When TiRhGa2 [Cmcm] is calculated with r²SCAN, the wavelength of the reflectance dip is 490 nm and the reflectance at the dip is 45 %.